Calculated properties

When BaSrBiSbO6 [R3] is calculated with HSE06, the cell volume V (hexagonal axes, 30 atoms) is 456.2 Å³. When tetragonal GaScN₂ [P4/mmm] is calculated with PET-MAD-S 1.6+D3(BJ) (machine-learned potential), the unit cell volume is 41.54 Å³ and the number of atoms in the cell is 4. We ran r2SCAN on Cu2HgSiSeTe3 [Cm] and found that its conventional cell volume is 425.6 Å³ and its number of formula units Z is 2. When trigonal Zn₈CdMgSe₁₀ [P3m1] is calculated with r2SCAN, the unit cell volume is 473.3 Å³ and the number of atoms in the cell is 20. When rhombohedral Ni₅CaN₄ [R-3m] is calculated with r2SCAN, the cell volume V (hexagonal axes) is 642.0 Å³ and the number of formula units Z is 6. When monoclinic In₄BP₂Sb₃ [C2] is calculated with PET-OMat-S (machine-learned potential), the cell volume is 474.3 Å³, the number of atoms in the cell is 20 and the volume per atom is 23.72 Å³. We ran r2SCAN on tetragonal CoLaGe₃ [I4mm] and found that its conventional cell volume is 185.7 Å³ and its number of atoms in the cell is 10. When hexagonal La₂O₃ is calculated with r2SCAN, the cell volume V (5 atoms) is 82.16 Å³ and the volume per atom is 16.43 Å³. When 4H-ZnS is calculated with LDA, the cell volume (Z = 4) is 149.7 Å³. We ran LDA on cubic Cu₂O [Pn-3m] and found that its unit cell volume (6 atoms) is 73.42 Å³. We ran r2SCAN on CO2 [C2221] and found that its conventional cell volume is 189.2 Å³ and its number of atoms in the cell is 24. When tetragonal InPtRu₂ [I4/mmm] is calculated with SG4, the volume of the unit cell (Z = 2) is 120.9 Å³.